FrLiPo [P4/nmm], (100) surface, 10.3 Å film by HSE => theoretical E$_{gap}$ 1.84 eV
K4(C4H4O6)2·H2O [C2] by HSE => theoretical E$_{gap}$ 6.32 eV
Cd$_3$F$_8$Tl$_2$ [C2/m] by HSE => theoretical E$_{gap}$ 4.31 eV
In$_2$O$_8$SnTe [Cmmm], under 6 GPa pressure by SCAN+rVV10 => theoretical E$_{gap}$ 1.51 eV
LiBaN [P42/mmc] by HSE => theoretical E$_{gap}$ 0.30 eV
Y2SnGe2 [Cmmm] by HSE => theoretical E$_{gap}$ 0.00 eV
C10H12CoN2O8S2 [C2/c] by r2SCAN+rVV10 => theoretical E$_{gap}$ 1.71 eV
sphalerite (zinc(II) sulfide) by r2SCANh => theoretical E$_{gap}$ 3.37 eV; vs experiment: band gap = 3.6 eV (sphalerite, at Γ)
Ir$_2$MnTa [Pmmm], under 6 GPa pressure by MGGAC (remark: not the ground state) => theoretical E$_{gap}$ 0.00 eV
IrMnRhSn [Pmmm] by GGA-PBEsol (remark: not the ground state) => theoretical E$_{gap}$ 0.00 eV
zinc-blende ZnSe [F-43m], on the r2SCAN structure by G₀W₀@HSE06 => theoretical E$_{gap}$ 3.01 eV; vs experiment: band gap = 2.67 eV (zincblende)
AlSbSe$_4$ [I222] by G0W0 with spin-orbit coupling => theoretical E$_{gap}$ 2.59 eV
BaO$_3$Pd [C2/m] by HSE => theoretical E$_{gap}$ 3.21 eV
BaSe$_4$SnSr [Ama2] by HSE => theoretical E$_{gap}$ 2.86 eV
CuGaSe$_4$Si [Ama2] by optB88-vdW => theoretical E$_{gap}$ 0.00 eV
PbSe$_2$Sn [Amm2], uniaxial [010] strain of +1% by HSE => theoretical E$_{gap}$ 0.88 eV